Simulation summary

According to HSE06+D3, Ca1 In2 P2 (R3̄m, No. 166) has a net moment of 0.00 μB/formula unit. According to GGA-PBE, Cd1 Dy1 O6 Sb1 Sr1 (F4̄3m, No. 216) (remark: another spin order may be lower) has a net moment of 5.26 μB/formula unit. At the r²SCAN level, YCoPH (P4/nmm) (remark: the magnetic order is undecided) shows a net moment of 0.57 μB/formula unit. According to r²SCAN, O5 Po2 Rb2 (P2₁/c, No. 14) has a net moment of 0.00 μB/formula unit. According to r2SCAN+U, Cl5 Cs2 V1 (P4/mmm, No. 123) has a net moment of 0.00 μB/formula unit. According to HSE, Ag16MnGe7O24 (P1) (remark: the magnetic order is undecided) has a net moment of 3.00 μB/formula unit. At the r²SCAN level, Ge5 Si1 Sn1 (R3̄m, No. 166) shows a net moment of 0.00 μB/formula unit. According to r²SCAN, C1 Nb3 Re3 Si2 (P6̄2m, No. 189) has a net moment of 0.00 μB/formula unit.